Computed values

Formula & Symmetry & Case & Theory & Result \\
\hline
NiC2O4 & P21/c & (011) surface, ending in O over O and C, from the bulk band edges & HSE06 & surface ionization energy 9.06 eV \\
Bi$_{14}$MoO$_{24}$(112) & P1, no. 1 & terminated by BiO over Bi$_2$O$_2$ and BiO$_3$, from the bulk band edges & r2SCAN & surface ionization energy 5.43 eV \\
Cu2Ga2Te3Se & C2 & (110) surface, ending in Te over Ga, from the bulk band edges & r2SCAN+rVV10 & surface ionization energy 4.83 eV \\
Cs2MoS4 & Pnma & (001) surface, ending in Cs over 2 S, from the bulk band edges & HSE06 & surface ionization energy 5.52 eV \\
Cr$_2$O$_6$SnZn(01$\bar{1}$5) & R3, no. 146 & terminated by O over Zn, from the bulk band edges & r2SCAN+U & surface ionization energy 6.11 eV \\
CaO$_3$Sn & - & film, in (110) orientation,, about 12 Å thick (on the ordered crystal's own axes), with Pb for the outermost Ca & PBEsol+D3(BJ) & ionization energy 5.77 eV \\
CaO$_4$SiSr(001) & P2$_1$/c, no. 14 & - & r2SCAN+rVV10 & surface ionization energy 5.00 eV \\
ThO2 & Fm-3m & (331) surface, ending in O over Th, from the bulk band edges & r2SCAN & surface ionization energy 5.51 eV \\
AlCs$_2$F$_6$In(111) & Fm$\bar{3}$m, no. 225 & - & r2SCAN & surface ionization energy 5.17 eV \\
CdHg$_2$S$_3$(110) & Cmc2$_1$, no. 36 & terminated by HgCdS$_2$ over HgCdS$_2$, from the bulk band edges & HSE06 & surface ionization energy 6.11 eV \\
BaV2(P2O7)2 & P-1 & (001) surface, ending in O over PO, from the bulk band edges & r2SCAN+U & surface ionization energy 7.85 eV \\
Al$_5$CuS$_8$ thiospinel(110) & - & terminated by S (out of AlS$_2$) over AlS (out of AlS$_2$) and CuAl$_3$S$_4$, from the bulk band edges & r2SCAN & surface ionization energy 5.81 eV \\
Al$_7$Bi$_4$CoO$_{18}$(001) & P2, no. 3 & terminated by Bi (out of BiAl) over 2 O, Al (out of BiAl), O, O and Al$_2$O, from the bulk band edges & r2SCAN+U & surface ionization energy 5.70 eV \\
Rb₂LiCrI₆ & No. 164 & (101̄0) surface, slab thickness = 13.6 Å & HISS & surface ionization energy 6.22 eV \\
Lu2Si2O7 & P43212 & (101) surface, ending in O over O, from the bulk band edges & r2SCAN & surface ionization energy 7.63 eV \\
Zn2SnSiP4 & I-4 & (001) surface, ending in half a plane of P over ZnSn, from the bulk band edges & r2SCAN & surface ionization energy 5.51 eV \\
BiLuO$_4$(010) & C2/c, no. 15 & terminated by 2 O over Lu, from the bulk band edges & HSE06 & surface ionization energy 8.62 eV \\
FeVMoO7 & P-1 & (100) surface, ending in O over O and Fe, from the bulk band edges & r2SCAN+U & surface ionization energy 8.03 eV \\
Y2CuFeO6 & P21/c & (010) surface, ending in 2 O over Y, from the bulk band edges & HSE06 & surface ionization energy 6.49 eV \\
BGaN$_2$(11$\bar{2}$0) & P3m1, no. 156 & 5.7 Å film & HSE06 & surface ionization energy 5.86 eV \\
LiNbO3-type MgO$_3$Ti(11$\bar{2}$0) & - & 10.1 Å film & r2SCAN+D3(BJ) & surface ionization energy 7.31 eV \\
Ag$_2$O$_3$Ti(110) & C2/c, no. 15 & terminated by a half-occupied layer of Ag over O, from the bulk band edges & HSE06 & surface ionization energy 6.19 eV \\
AgNbO(SeO3)2 & Cmcm & (100) surface, ending in Se over O, from the bulk band edges & r2SCAN+rVV10 & surface ionization energy 5.05 eV \\
BiNiO$_3$(110) & P2$_1$/m, no. 11 & terminated by O over Bi$_2$O, from the bulk band edges & r2SCAN+U & surface ionization energy 4.79 eV \\